K2TlTaO4 (Fmm2, #42) by r2SCAN => calculated band gap 3.33 eV
WCuPtNi (I-4m2, #119) by PBEsol => calculated band gap 0.00 eV